DFT results

SrMg (Pm-3m) / PBEsol / unit cell volume (2 atoms): 70.53 Å³
LaAg3Fe4O12 (Im-3) / r2SCAN / volume of the conventional unit cell: 436.4 Å³ / number of formula units Z: 2 / volume per atom: 10.91 Å³